DFT results

C14 TiZn₂ (101̄0) in #194 (top layer Ti₂Zn, then 2 Zn) was studied in r2SCAN meta-GGA, where its E_vac − EF equals 4.09 eV.
Within r2SCAN meta-GGA, the (001) surface of V8Ni in I4/mmm (no spin) is found to have an E_vac − EF of 3.76 eV.
Within r2SCAN+rVV10, NbRu₂NiAl₂ (010) in #38 (d_slab = 4.2 Å) is found to have an E_vac − EF of 4.69 eV.
Within r2SCAN meta-GGA, TaPd₂Zn (110) in #123 (d_slab = 8.0 Å) is found to have an E_vac − EF of 4.50 eV.
FePt₂ (001) in #139 (d_slab = 17.0 Å) was studied in MS-B86bl, where its E_vac − EF equals 5.06 eV.
Within r2SCAN meta-GGA, the (010) surface of ScNiAl2 in Cmcm (no spin) is found to have an E_vac − EF of 3.20 eV.
LaMg₂Ni₉ (0001) in #166 (top layer 3 Ni, then Mg) was studied in r2SCAN meta-GGA, where its E_vac − EF equals 4.76 eV.
Sc₃Hf₂Si₄ (110) in #92 (top layer a half layer of Sc, then 2 Si) was studied in r2SCAN meta-GGA, where its E_vac − EF equals 3.34 eV.
The (111) surface of LuZrHgIn5 in P4/mmm was studied in r2SCAN meta-GGA, where its E_vac − EF equals 3.89 eV.
perovskite SmNiO₃ (121) in #62 (top layer 4 O, then O) was studied in r2SCAN meta-GGA, where its E_vac − EF equals 5.92 eV.
Within r2SCAN meta-GGA, TiAuIn (110) in #216 (top layer TiAuIn, then TiAuIn) is found to have an E_vac − EF of 4.29 eV.
Hf₂N (010) in #58 (d_slab = 13.6 Å) was studied in MVS, where its E_vac − EF equals 3.98 eV.
Within r2SCAN meta-GGA, the (201) surface of Zr2TcSi2 in P4/mbm is found to have an E_vac − EF of 4.27 eV.
Within r2SCAN+rVV10, ErAsSe (001) in #129 is found to have an E_vac − EF of 5.91 eV.
Within r2SCAN meta-GGA, the (100) surface of Ni3O4 in Fd-3m (ending in half a plane of Ni over Ni2O4) is found to have an E_vac − EF of 5.49 eV.
Within r2SCAN meta-GGA, Y₃ScAl₄ (001) in #123 (top layer Y, then Al, Y, Al and Y) is found to have an E_vac − EF of 3.49 eV.
CaCuSb (101̄2) in #194 was studied in r2SCAN meta-GGA, where its E_vac − EF equals 3.46 eV.
Within BEEF-vdW, Bi substituting for Ta in a sheet of Hf2TaSSe5 (1 in 5) is found to have an E_vac − EF of 5.25 eV.
Within DFT (PBEsol), the (010) surface of CeRuSn in C2/m (7.1 Å film) is found to have an E_vac − EF of 3.72 eV.
Within r2SCAN meta-GGA, V₃As₂ (100) in #83 (top layer As (out of VAs), then V, V, As, 2 V, As, V, V, As, VAs and V) is found to have an E_vac − EF of 4.38 eV.
CrTi₂ZrN₄ (112̄0) in #160 (d_slab = 6.1 Å) was studied in BLYP, where its E_vac − EF equals 2.70 eV.
Nb₃V₂N₆ (101̄2) in #193 was studied in r2SCAN meta-GGA, where its E_vac − EF equals 3.77 eV.
In₈Sn (301) in #139 was studied in r2SCAN meta-GGA, where its E_vac − EF equals 3.79 eV.
The (112) surface of Ti2Pt2GaSb in I-42d (ending in GaSb over 2 Pt) was studied in r2SCAN meta-GGA, where its E_vac − EF equals 4.85 eV.